{"compound": "Y2O2Se", "space_group": "I4/mmm, No. 139", "method": "MACE-MPA-0 (machine-learned potential)", "unit cell volume (Z = 2) [Å³]": 179.3}
{"compound": "anti-NiAs-type NbN", "method": "PBEsol", "unit cell volume [Å³]": 41.69, "number of formula units Z": 2}
{"compound": "In3GaN4", "space_group": "Pm, No. 6", "method": "r2SCAN", "unit cell volume [Å³]": 116.1, "number of formula units Z": 1}
{"compound": "ScIn3Si4O14", "space_group": "C2", "method": "SevenNet-l3i5 (machine-learned potential)", "unit cell volume [Å³]": 540.2, "number of formula units Z": 2}
{"compound": "C4H15B11Br6Si", "space_group": "P-1, No. 2", "method": "r²SCAN+D3(BJ)", "remark": "doubtful: the cell isn't fully relaxed", "unit cell volume (74 atoms) [Å³]": 982.2}
{"compound": "K4BeP2", "space_group": "R-3m, No. 166", "method": "PBE", "unit cell volume (hexagonal axes) [Å³]": 686.5, "number of atoms in the cell": 21, "volume per atom [Å³]": 32.69}
{"compound": "Y2O2Te", "space_group": "I4/mmm, No. 139", "method": "HSE06", "unit cell volume [Å³]": 190.7, "number of formula units Z": 2}
{"compound": "YMg2Pd3", "space_group": "Cmmm, No. 65", "method": "r2SCAN", "unit cell volume (12 atoms) [Å³]": 214.0}
{"compound": "Sc3WMo2C6", "space_group": "Cm", "method": "r2SCAN", "unit cell volume [Å³]": 265.9, "number of atoms in the cell": 24, "volume per atom [Å³]": 11.08}
{"compound": "TiO2", "space_group": "C2/m, No. 12", "method": "PBEsol", "unit cell volume [Å³]": 208.5, "number of formula units Z": 6}
{"compound": "Pt2NiAg2Cu7", "space_group": "Pmm2, No. 25", "method": "r²SCAN+rVV10", "unit cell volume (12 atoms) [Å³]": 154.2, "volume per atom [Å³]": 12.85}
{"compound": "Zr5Ru4Pt", "space_group": "P4/mmm", "method": "r2SCAN", "unit cell volume [Å³]": 175.8, "number of atoms in the cell": 10}
{"compound": "Mg2GeSiN4", "space_group": "Pc", "method": "PBEsol", "unit cell volume [Å³]": 179.2, "number of formula units Z": 2}
{"compound": "Cs18Br19", "space_group": "P2/m, No. 10", "method": "r²SCAN+rVV10", "unit cell volume [Å³]": 3068, "number of atoms in the cell": 74, "volume per atom [Å³]": 41.46}
{"compound": "TiNbAs", "space_group": "P4/nmm, No. 129", "method": "optB88-vdW", "unit cell volume [Å³]": 100.6, "number of atoms in the cell": 6, "volume per atom [Å³]": 16.76}
{"compound": "K2PdH3Cl", "space_group": "Amm2, No. 38", "method": "HSE06", "unit cell volume (14 atoms) [Å³]": 279.9}
{"compound": "Y6Zn3AlGa2", "space_group": "Immm, No. 71", "method": "PET-OMat-S (machine-learned potential)", "unit cell volume (Z = 2) [Å³]": 550.1}
{"compound": "InCN2", "space_group": "R-3m, No. 166", "method": "r2SCAN", "unit cell volume (hexagonal axes) [Å³]": 172.3, "number of formula units Z": 3}
{"compound": "Sr2Ru7B8", "space_group": "P42/m, No. 84", "method": "r2SCAN", "unit cell volume [Å³]": 421.3, "number of formula units Z": 2}
{"compound": "PdNi3Si2", "space_group": "P-3m1, No. 164", "method": "PET-OMat-S (machine-learned potential)", "unit cell volume [Å³]": 71.11, "number of atoms in the cell": 6, "volume per atom [Å³]": 11.85}
{"compound": "Li5Fe2Ni5O12", "space_group": "C2, No. 5", "method": "PBE+U", "unit cell volume (48 atoms) [Å³]": 428.6, "volume per atom [Å³]": 8.930}
{"compound": "zinc-blende ZnSe", "space_group": "F-43m, No. 216", "method": "WC", "unit cell volume [Å³]": 178.7, "number of atoms in the cell": 8}
{"compound": "MgPtAu2", "space_group": "I-4m2, No. 119", "method": "r2SCAN", "unit cell volume [Å³]": 132.2, "number of atoms in the cell": 8, "volume per atom [Å³]": 16.53}
{"compound": "Ga5AlN4As2", "space_group": "P3m1, No. 156", "method": "PBEsol", "unit cell volume [Å³]": 174.7, "number of formula units Z": 1, "volume per atom [Å³]": 14.56}
{"compound": "Cu6Ga5", "space_group": "Cm, No. 8", "method": "r2SCAN", "unit cell volume (22 atoms) [Å³]": 299.0}
{"compound": "RbMg2Zn2As3", "space_group": "P-4m2", "method": "PBE0", "unit cell volume (Z = 1) [Å³]": 193.1}
{"compound": "K2AgVSe4", "space_group": "Fddd", "method": "PBE", "unit cell volume [Å³]": 1962, "number of atoms in the cell": 64, "volume per atom [Å³]": 30.66}
{"compound": "TaNiGeSi", "space_group": "Pmn21, No. 31", "method": "PBEsol", "unit cell volume [Å³]": 114.9, "number of formula units Z": 2, "volume per atom [Å³]": 14.36}
{"compound": "Fe2Pd4CuPt", "space_group": "Cmmm, No. 65", "method": "PBEsol", "unit cell volume (16 atoms) [Å³]": 218.7, "volume per atom [Å³]": 13.67}
{"compound": "Cs2AuScCl6", "space_group": "P-3m1", "method": "PBEsol", "unit cell volume (10 atoms) [Å³]": 284.4}
{"compound": "CuZn(SO4)2", "space_group": "P21/c, No. 14", "method": "r2SCAN", "unit cell volume (24 atoms) [Å³]": 275.5}
{"compound": "Zr4MoW3Si4", "space_group": "C2/m, No. 12", "method": "PBEsol", "unit cell volume [Å³]": 405.2, "number of atoms in the cell": 24}